First-principles data

When SrGeV2O8 (P-3) is calculated with r2SCAN meta-GGA, the B0 is 38 GPa. We ran r2SCAN meta-GGA on B2 TiPt (Pm-3m) and found that its CIE 1976 lightness is 64, its CIELAB a* is 12, its b* (CIELAB color) is 0.00 and its chroma (C*ab) is 12. When Sc5AgZn4 (P4/mmm) is calculated with r2SCAN meta-GGA, the number of 3d electrons per scandium atom in filled states is 2.1, the occupied Sc 3d band centre relative to EF is -1.60 eV, the number of 4d electrons per silver atom in filled states is 9.7, the occupied Ag 4d band centre relative to EF is -5.36 eV, the number of 3d electrons per zinc atom in filled states is 9.9 and the occupied Zn 3d band centre relative to EF is -7.25 eV. When Hf2Nb2N3 (Imm2) (same cell size and shape as Hf2W2N3) is calculated with r2SCAN meta-GGA, the intrinsic resistivity at 300 K is 43 μΩ·cm.